Simulation summary

PBEsol predicts that orthorhombic ScMo5 (Cmmm) has an electron-phonon resistivity at 300 K of 8.3 μΩ cm.